DFT results

Ge3TeSe2 (P-3m1), temperature: 300
functional: r²SCAN+rVV10
share of the heat-carrying phonons' scattering that is by four-phonon collisions at 300 K by the Boltzmann equation in r2SCAN: 7.6 %
free path beyond which half of the heat is carried at 300 K by the Boltzmann equation in r2SCAN: 26.7 nm